Calculated properties

At the r²SCAN+rVV10 level, Cl3SrTl in Pnma shows a unit cell volume (20 atoms) of 575.8 Å³ and a volume per atom of 28.79 Å³.